Computed values

According to r2SCAN+rVV10, the potassium zinc telluride K₂ZnTe₂ (P-4m2, tetragonal) has a total spin moment per formula unit of 0.00 μB. At the r2SCAN+rVV10 level, the K-Au-Ga compound K₂AuGa (P4/nmm, tetragonal) shows a total spin moment per formula unit of 0.00 μB.